Within MACE-MPA-0 (machine-learned potential), LuO8Ta2Y [C2] is found to have a cell volume V of 295.8 Å³, a number of atoms in the cell of 24 and a volume per atom of 12.32 Å³.
Within r²SCAN+U, Cu3Ge2Os2O12 [Pn-3] is found to have a unit cell volume (Z = 2) of 385.3 Å³.